With r2SCAN meta-GGA, we obtain for RbSiF5 (space group R32, rhombohedral) a crystallographic density Dx of 2.97 g/cm3, an E_compound − E_competing phases of 48 meV per atom and an atomization energy per atom of 4.76 eV per atom.